DFT results

Q: What does r²SCAN give for LaAgOTe (P4/nmm)?
A: The field gradient Vzz (O) is 0.09 ×10²¹ V/m², the field gradient's asymmetry (O) is 0.00, the quadrupole coupling size (O) is 0.055 MHz, the highest NQR line (O) is 0.017 MHz, the field gradient Vzz (Te) is 16.8 ×10²¹ V/m² and the field gradient's asymmetry (Te) is 0.00.

Task: estimate the r2SCAN+U result for BiMn2SnO6 (P1).
Answer: electron effective mass 5.00 m_e

Q: What does r²SCAN give for the (20-1) surface of Ti5NbC5 (C2/m) (ending in Ti3C2 over Ti)?
A: The work function is 3.91 eV.

Q: What does r2SCAN+rVV10 give for IrSe2Br12 (C2/m)?
A: The magnetic moment is 0.07 μB/atom.

Q: What does r2SCAN+rVV10 give for C$_4$H$_{14}$Cl$_4$HgN$_2$ (P2$_1$/c)?
A: The elastic constant (C44) is 7.2 GPa, the elastic constant (C55) is 12.1 GPa, the elastic constant (C66) is 7.9 GPa, the elastic constant (C15) is -6.5 GPa, the elastic constant (C25) is -0.8 GPa and the elastic constant (C35) is 0.1 GPa.

Task: estimate the r²SCAN result for CaCu$_2$Si (R3m).
Answer: permittivity at 633 nm (ε1) -4.5 and permittivity at 633 nm (ε2) 9.8

Task: estimate the r²SCAN result for the (110) face of MgSe$_2$O$_5$ (Pbcn) (outermost layer O, subsurface Mg).
Answer: surface energy 0.51 J/m2

Q: What does r2SCAN+rVV10 give for Ta$_2$Se (P4/nmm)?
A: The electrons per atom (filled shells, Ta 5d) is 4.0, the band centre from the Fermi level (filled shells, Ta 5d) is -2.74 eV, the electrons per atom (filled shells, Se 4p) is 4.4 and the band centre from the Fermi level (filled shells, Se 4p) is -5.16 eV.

Task: estimate the r²SCAN result for Cs$_2$AgF$_5$ (P4/mmm).
Answer: lattice constant a 6.194 Å, lattice constant c 4.627 Å, density 4.383 g/cm³, mean distance to the nearest neighbour 2.299 Å and mean distance from Cs to its 10 nearest neighbours 3.174 Å

Q: What does r²SCAN give for CeRhH (Cmc2$_1$)?
A: The energy above hull is 53 meV/atom, the cohesive energy is 4.59 eV/atom and the density is 7.97 g/cm³.

Q: What does GGA-PBEsol give for MgCdZnSe$_3$ (Imm2)?
A: The lowest optical phonon at the zone centre (negative if imaginary) is 44.95 cm⁻¹.

Q: What does LAK give for MgZn$_2$N$_2$ (P$\bar{3}$m1)?
A: The calculated band gap is 0.95 eV.

Q: What does r²SCAN give for a-TaN (atomic ratio Ta:N = 67:33) (remark: a learned potential made the glass; some cells are partly ordered; this method failed its lab check)?
A: The total thermal conductivity at 300 K is 3.80 W/(m K), the electronic thermal conductivity at 300 K is 3.30 W/(m K) and the vibrational thermal conductivity at 300 K is 0.50 W/(m K).

Task: estimate the r²SCAN result for Ti$_2$AgC (P6$_3$/mmc).
Answer: field gradient Vzz (Ti) 2.34 ×10²¹ V/m², field gradient's asymmetry (Ti) 0.00, quadrupole coupling size (Ti) 14.0 MHz, highest NQR line (Ti) 2.99 MHz, field gradient Vzz (Ag) -6.52 ×10²¹ V/m² and field gradient's asymmetry (Ag) 0.00

Task: estimate the PBE0 result for Hf$_7$SiO$_{16}$ (P1) (remark: without LO-TO splitting).
Answer: highest zone-center phonon 830 cm-1

Task: estimate the SevenNet-l3i5 (machine-learned potential) result for VTa$_2$NbC$_4$ (P4/mmm).
Answer: elastic constant C44 108.1 GPa, Poisson's ratio (Hill average) 0.298, longitudinal speed of sound in a polycrystal 7.196 km/s, transverse speed of sound in a polycrystal 3.858 km/s and elastic Debye temperature 578.5 K